Simulation summary

Task: estimate the MACE-MPA-0 (machine-learned potential) result for orthorhombic Hf2ZrN (Cmmm) (-1.2% uniaxial strain along [010]).
Answer: frequency of the lowest Γ-point optical mode (negative values denote imaginary frequencies) 70.44 1/cm